crystal	space group	method	result
Li4Ni2(HPO4)3(PO4)	P1	r²SCAN+U	energy above hull (E<sub>hull</sub>) 47 meV per atom; volumetric mass density 3.08 g/cc
cubic H1 Na3 Po1	Pm-3m, no. 221	DFT-r2SCAN	energy above hull (E<sub>hull</sub>) 0.0 meV per atom; atomization energy per atom 2.26 eV per atom; volumetric mass density 4.16 g/cc; ΔH<sub>f</sub> (incl. SOC) -0.664 eV per atom